4H-SiC crystal grown in hydrogen (10^−1 bar, 2200 °C, anion share 1) with Ga incorporated at 10^16.4 cm⁻³ and then heat-treated at 1200 °C | r2SCAN (remark: hydrogen from H2 or its compound with the anion, whichever gives it the lower chemical potential) | log10 of the holes per cm³ 16.17 | acceptor level 0.183 eV | log10 of the compensating charge per cm³ 13.71
Sm2SiO4Te (space group Pbcm) | DFT (r2SCAN) | formation energy -3.2 eV/atom
Li2BaGeO4 (space group I-42m) | DFT (r2SCAN) | energy above competing phases 28 meV/atom
Li2CrO4 (space group I-42d) | PBEsol, harmonic | lowest optical phonon at Γ (negative if imaginary) by PBEsol 108 cm⁻¹ | highest phonon at Γ without the LO shift by PBEsol 931 cm⁻¹ | lowest phonon among the waves that double the cell (negative if imaginary) by PBEsol 61 cm⁻¹ | most imaginary phonon (negative, or 0 if there is none) by PBEsol 0 cm⁻¹ | top of the phonon spectrum by PBEsol 981 cm⁻¹ | mean phonon frequency by PBEsol 414 cm⁻¹
MoPd3 (space group I4/mmm) | DFT-PBEsol | elastic constant C13 190.9 GPa | elastic constant C33 343.0 GPa | elastic constant C44 140.1 GPa | Drude plasma energy (mean over directions) 4.697 eV | Drude plasma energy (in the basal plane) 5.366 eV | Drude plasma energy (along c) 2.934 eV
CsCl (space group F-43m) | PBE+D3 | energy relative to the CsCl type structure 147.4 meV/atom
IrCu (space group P4/mmm) | DFT (r2SCAN) | volume 13 Å³/atom
Ba2RhI2 (space group R-3m) | vdW-DF3-opt2 | formation energy -0.8 eV/atom